crystal; symmetry; functional; cell volume V [Å³]; number of atoms in the cell; volume per atom [Å³]
monoclinic MgPb₂SnTe₄; P2/m; LDA; 244.5; 8; 30.57